Simulation summary

We ran r2SCAN meta-GGA on rhombohedral CuGePS (R3m) (at 600 K) and found that its lattice thermal conductivity is 8.1 W/(m K), its isotopically pure lattice thermal conductivity is 8.2 W/(m K), its lattice thermal conductivity in 100 nm grains is 4.5 W/(m K), its lattice thermal diffusivity is 3.7 mm²/s, its isochoric heat capacity is 2.15 MJ/(m³ K) and its heat capacity weighted anharmonic linewidth percent of frequency is 2.9.
We ran r2SCAN meta-GGA on orthorhombic NaHgPO4 (Cmcm) (at 300 K) and found that its lattice thermal conductivity (b) is 1.2 W/(m K).
When orthorhombic ordered Ba1.5Ca0.5Sn (Ibam) (at 300 K) is calculated with r2SCAN meta-GGA, the lattice thermal conductivity (a) is 0.81 W/(m K), the lattice thermal conductivity (b) is 0.93 W/(m K) and the lattice thermal conductivity (c) is 1.1 W/(m K).
We ran r2SCAN+U+rVV10 on CdI2-type CoO2 (at 300 K) and found that its lattice thermal conductivity is 160 W/(m K), its isotopically pure lattice thermal conductivity is 160 W/(m K), its lattice thermal conductivity in 100 nm grains is 69 W/(m K), its lattice thermal diffusivity is 56 mm²/s, its isochoric heat capacity is 2.83 MJ/(m³ K) and its heat capacity weighted anharmonic linewidth percent of frequency is 0.30.
We ran r2SCAN meta-GGA on cubic Cu3MoS4 (P-43m) (at 300 K) (remark: metallic, and in good metals electrons carry most of the heat; the lattice part leaves out scattering by electrons, so may be too high) and found that its lattice thermal conductivity is 3.2 W/(m K), its isotopically pure lattice thermal conductivity is 3.2 W/(m K), its lattice thermal conductivity in 100 nm grains is 2.1 W/(m K), its lattice thermal diffusivity is 1.7 mm²/s, its isochoric heat capacity is 1.86 MJ/(m³ K) and its heat capacity weighted anharmonic linewidth percent of frequency is 2.5.
When orthorhombic BaLaCuSe3 (Pnma) (at 300 K) is calculated with r2SCAN+rVV10, the lattice thermal conductivity is 1.5 W/(m K), the isotopically pure lattice thermal conductivity is 1.5 W/(m K), the lattice thermal conductivity in 100 nm grains is 1.2 W/(m K), the lattice thermal diffusivity is 1.0 mm²/s, the isochoric heat capacity is 1.46 MJ/(m³ K) and the heat capacity weighted anharmonic linewidth percent of frequency is 3.7.
When hexagonal Ba3SbBO3 (P6_3/mmc) (at 300 K) is calculated with r2SCAN+rVV10, the lattice thermal conductivity (a) is 2.2 W/(m K), the lattice thermal conductivity (b) is 2.2 W/(m K) and the lattice thermal conductivity (c) is 1.9 W/(m K).
When triclinic SmBO3 (at 300 K) is calculated with r2SCAN meta-GGA, the lattice thermal conductivity (a) is 3.4 W/(m K), the lattice thermal conductivity (b) is 3.2 W/(m K) and the lattice thermal conductivity (c) is 3.4 W/(m K).
When hexagonal Zn2Ni3O8 (P6_3mc) (at 300 K) is calculated with r2SCAN+U, the lattice thermal conductivity is 14 W/(m K), the isotopically pure lattice thermal conductivity is 15 W/(m K), the lattice thermal conductivity in 100 nm grains is 7.8 W/(m K), the lattice thermal diffusivity is 4.7 mm²/s, the isochoric heat capacity is 3.02 MJ/(m³ K) and the heat capacity weighted anharmonic linewidth percent of frequency is 0.84.
When orthorhombic SrTm2O4 (Pnma) (at 300 K) is calculated with r2SCAN meta-GGA, the lattice thermal conductivity is 6.1 W/(m K), the isotopically pure lattice thermal conductivity is 6.1 W/(m K), the lattice thermal conductivity in 100 nm grains is 4.2 W/(m K), the lattice thermal diffusivity is 2.5 mm²/s, the isochoric heat capacity is 2.47 MJ/(m³ K) and the heat capacity weighted anharmonic linewidth percent of frequency is 2.2.
We ran r2SCAN+rVV10 on monoclinic La2Br5 (P2_1/m) (at 300 K) and found that its lattice thermal conductivity is 1.4 W/(m K), its isotopically pure lattice thermal conductivity is 1.4 W/(m K), its lattice thermal conductivity in 100 nm grains is 1.0 W/(m K), its lattice thermal diffusivity is 1.1 mm²/s, its isochoric heat capacity is 1.26 MJ/(m³ K) and its heat capacity weighted anharmonic linewidth percent of frequency is 1.9.
We ran r2SCAN+rVV10 on orthorhombic Rb2CoSe2 (Ibam) (at 300 K) and found that its lattice thermal conductivity is 1.2 W/(m K), its isotopically pure lattice thermal conductivity is 1.2 W/(m K), its lattice thermal conductivity in 100 nm grains is 0.95 W/(m K), its lattice thermal diffusivity is 0.89 mm²/s, its isochoric heat capacity is 1.30 MJ/(m³ K) and its heat capacity weighted anharmonic linewidth percent of frequency is 2.8.
We ran r2SCAN meta-GGA on hexagonal BaYGe4N7 (P6_3mc) (at 600 K) and found that its lattice thermal conductivity (a) is 3.4 W/(m K), its lattice thermal conductivity (b) is 3.4 W/(m K) and its lattice thermal conductivity (c) is 3.6 W/(m K).
When orthorhombic Ru5Si3 (Pbam) (at 600 K) is calculated with r2SCAN meta-GGA (remark: metallic, and in good metals electrons carry most of the heat; by r2SCAN, their part is 9.7 W/(m K) at 300 K; the lattice part leaves out scattering by electrons, so may be too high), the lattice thermal conductivity (a) is 1.8 W/(m K), the lattice thermal conductivity (b) is 2.0 W/(m K) and the lattice thermal conductivity (c) is 2.4 W/(m K).
We ran r2SCAN meta-GGA on orthorhombic Ca2LaTaN4 (Pmn2_1) (at 300 K) and found that its lattice thermal conductivity is 9.3 W/(m K), its isotopically pure lattice thermal conductivity is 9.4 W/(m K), its lattice thermal conductivity in 100 nm grains is 5.2 W/(m K), its lattice thermal diffusivity is 5.0 mm²/s, its isochoric heat capacity is 1.86 MJ/(m³ K) and its heat capacity weighted anharmonic linewidth percent of frequency is 1.4.
We ran r2SCAN meta-GGA on orthorhombic AgScZrS4 (Imma) (at 600 K) and found that its lattice thermal conductivity (a) is 1.4 W/(m K), its lattice thermal conductivity (b) is 1.2 W/(m K) and its lattice thermal conductivity (c) is 1.2 W/(m K).
We ran r2SCAN+U on orthorhombic MnGa2TeO8 (Cmmm) (at 600 K) and found that its lattice thermal conductivity is 10 W/(m K), its isotopically pure lattice thermal conductivity is 10 W/(m K), its lattice thermal conductivity in 100 nm grains is 7.2 W/(m K), its lattice thermal diffusivity is 2.8 mm²/s, its isochoric heat capacity is 3.68 MJ/(m³ K) and its heat capacity weighted anharmonic linewidth percent of frequency is 2.1.
When hexagonal Ca2Sn3O8 (P6_3mc) (at 300 K) is calculated with r2SCAN meta-GGA, the lattice thermal conductivity (a) is 7.5 W/(m K), the lattice thermal conductivity (b) is 7.5 W/(m K) and the lattice thermal conductivity (c) is 4.4 W/(m K).
We ran r2SCAN meta-GGA on monoclinic CaAsP (Pm) (at 300 K) and found that its lattice thermal conductivity (a) is 2.8 W/(m K), its lattice thermal conductivity (b) is 7.4 W/(m K) and its lattice thermal conductivity (c) is 2.5 W/(m K).
We ran r2SCAN meta-GGA on monoclinic La13Gd3O24 (C2) (at 600 K) and found that its lattice thermal conductivity is 3.2 W/(m K), its isotopically pure lattice thermal conductivity is 3.2 W/(m K), its lattice thermal conductivity in 100 nm grains is 2.3 W/(m K), its lattice thermal diffusivity is 1.4 mm²/s, its isochoric heat capacity is 2.23 MJ/(m³ K) and its heat capacity weighted anharmonic linewidth percent of frequency is 5.1.
We ran r2SCAN+U on olivine MgMnSiO4 (at 600 K) and found that its lattice thermal conductivity (a) is 1.9 W/(m K), its lattice thermal conductivity (b) is 3.7 W/(m K) and its lattice thermal conductivity (c) is 4.0 W/(m K).
When monoclinic In2Se5 (Cc) (at 300 K) is calculated with r2SCAN+rVV10, the lattice thermal conductivity is 1.0 W/(m K), the isotopically pure lattice thermal conductivity is 1.0 W/(m K), the lattice thermal conductivity in 100 nm grains is 0.84 W/(m K), the lattice thermal diffusivity is 0.72 mm²/s, the isochoric heat capacity is 1.43 MJ/(m³ K) and the heat capacity weighted anharmonic linewidth percent of frequency is 2.4.
When orthorhombic In2RhS4 (Imma) (at 300 K) is calculated with r2SCAN meta-GGA (remark: metallic, and in good metals electrons carry most of the heat; the lattice part leaves out scattering by electrons, so may be too high), the lattice thermal conductivity (a) is 3.5 W/(m K), the lattice thermal conductivity (b) is 4.0 W/(m K) and the lattice thermal conductivity (c) is 3.4 W/(m K).
We ran r2SCAN meta-GGA on orthorhombic Na2Zn2Si2O7 (Ama2) (at 600 K) and found that its lattice thermal conductivity (a) is 1.6 W/(m K), its lattice thermal conductivity (b) is 1.3 W/(m K) and its lattice thermal conductivity (c) is 1.6 W/(m K).